First-principles data

With r²SCAN, we obtain for PtPdNb (space group Imm2, No. 44) an energy above the convex hull of 24 meV per atom, a cohesion energy of 6.03 eV/atom, a total density of states (TDOS) at E_F of 0.58 per eV per atom, a bare Sommerfeld coefficient of 4.11 mJ/(mol K²), a theoretical density of 13.92 g cm⁻³ and an E_form (SOC) of -0.618 eV/atom.
With PBEsol+DMFT, we obtain for Nb2TaO6 (space group P4_2/mnm, No. 136) an electronic specific heat coefficient of 8.586 mJ/(mol K²).
With PBEsol+DMFT, we obtain for InTi2N (space group R3m, No. 160) (on the lattice of Hf2InN) an electronic specific heat coefficient of 8.808 mJ/(mol K²).
With PBEsol+DMFT, we obtain for the (1 1 0) face of Heusler SnPd2Er (7.1 Å film) an electronic specific heat coefficient of 2.596 mJ/(mol K²).